When AuMnC2O6 (space group R-3) is calculated with DFT-LDA, the cell volume V (hexagonal axes, Z = 3) is 306.1 Å³.
When ZrTaSi2C4 (space group P1) is calculated with GGA-PBEsol, the cell volume V (16 atoms) is 194.4 Å³.
We ran MACE-MPA-0+D3(BJ) (machine-learned potential) on La2O3 (lanthanum oxide) (space group Pnma) and found that its unit cell volume is 311.1 Å³ and its number of formula units Z is 4.
When BiGaTeO6 (space group P312) is calculated with GGA-PBEsol, the volume of the unit cell is 115.8 Å³ and the number of atoms in the cell is 9.
When Ga4GeSe3 (space group P2/c) is calculated with GGA-PBEsol, the cell volume V (Z = 2) is 314.4 Å³.
We ran r2SCAN+U+rVV10 on orthorhombic Cs2MoO4 and found that its unit cell volume is 625.8 Å³, its number of atoms in the cell is 28 and its volume per atom is 22.35 Å³.
We ran r2SCAN meta-GGA on intermetallic ZrTiCo (space group P21/m) and found that its cell volume V is 102.5 Å³ and its number of atoms in the cell is 6.
We ran r2SCAN meta-GGA on GaInO3 (gallium indium oxide) (space group P63/mmc) and found that its conventional cell volume (10 atoms) is 116.5 Å³.
When Au8Ge3Bi3 (space group C2/m) is calculated with r2SCAN meta-GGA, the volume of the unit cell (28 atoms) is 608.4 Å³.
We ran PET-OMat-S (machine-learned potential) on GeSi7 (space group R3m) and found that its unit-cell volume (hexagonal axes) is 498.5 Å³ and its number of atoms in the cell is 24.
We ran PBEsol+D3(BJ) on high quartz (SiO2) and found that its unit-cell volume (Z = 3) is 122.8 Å³.
When intermetallic Sc2IrAg (space group Immm) is calculated with GGA-PBEsol, the volume of the conventional unit cell is 140.3 Å³, the number of formula units Z is 2 and the volume per atom is 17.53 Å³.
We ran GGA-PBEsol on Zn2GeSiBiSb3 (space group P1) and found that its unit-cell volume is 226.3 Å³, its number of atoms in the cell is 8 and its volume per atom is 28.28 Å³.
When ScPb2TaO6 (scandium lead tantalum oxide) (space group Amm2) is calculated with GGA-PBEsol, the unit cell volume is 272.6 Å³ and the number of atoms in the cell is 20.
When L1₂-ordered AgPt3 is calculated with LAK, the unit cell volume (Z = 1) is 66.58 Å³.
We ran GGA-PBEsol on hexagonal ZrP (space group P63/mmc) and found that its unit cell volume (8 atoms) is 145.0 Å³.